r2SCAN meta-GGA run on Zr5C4O (#71) finished: L* (CIELAB colour) = 59, a* value = 2, b* (CIELAB color) = -12, chroma C* = 12
r2SCAN meta-GGA run on SrPdSn2Ge (I4mm) finished: L* (CIELAB colour) = 80, a* value = -1, b* (CIELAB color) = -3, chroma C* = 3
r2SCAN meta-GGA run on Ta2NbW5 (#139) finished: L* (CIELAB colour) = 77, a* value = 4, b* (CIELAB color) = 1, chroma C* = 4
r2SCAN meta-GGA run on SrAg2Ga (#62) finished: L* (CIELAB colour) = 83, a* value = 0.00, b* (CIELAB color) = -2, chroma C* = 2
r2SCAN meta-GGA run on La2MgPd3Ga4 (#115) finished: L* (CIELAB colour) = 79, a* value = 2, b* (CIELAB color) = 6, chroma C* = 6
r2SCAN meta-GGA run on Ir3InGa2 (#123) finished: L* (CIELAB colour) = 74, a* value = 0.00, b* (CIELAB color) = 6, chroma C* = 6
r2SCAN meta-GGA run on CeZnGe (#194) finished: L* (CIELAB colour) = 75, a* value = 2, b* (CIELAB color) = 1, chroma C* = 3
r2SCAN meta-GGA run on Sr2Ag2Au4Al (#139) finished: L* (CIELAB colour) = 84, a* value = 0.00, b* (CIELAB color) = -6, chroma C* = 6
r2SCAN meta-GGA run on CuAu4 (#12) finished: L* (CIELAB colour) = 83, a* value = 4, b* (CIELAB color) = 13, chroma C* = 14
r2SCAN meta-GGA run on SrAu11Ga (#12) finished: L* (CIELAB colour) = 84, a* value = 2, b* (CIELAB color) = 14, chroma C* = 14
r2SCAN+rVV10 run on BiNiTe (#156) finished: L* (CIELAB colour) = 83, a* value = -5, b* (CIELAB color) = 3, chroma C* = 5
r2SCAN meta-GGA run on Sc3RuRh2Al3 (#189) finished: L* (CIELAB colour) = 76, a* value = -8, b* (CIELAB color) = 0.00, chroma C* = 8